DFT results

With HSE06, we obtain for NiAs-type magnesium telluride in No. 194 a unit cell volume of 109.7 Å³ and a number of formula units Z of 2.
Calculations on Cu₂Ni₇ in No. 162 with PBEsol yield a unit cell volume of 95.05 Å³ and a number of atoms in the cell of 9.